First-principles data

compound & symmetry & theory & enthalpy of formation [eV per atom] \\
\hline
SbTe$_5$ & P$\bar{3}$m1 & r2SCAN+rVV10 & 0.01 \\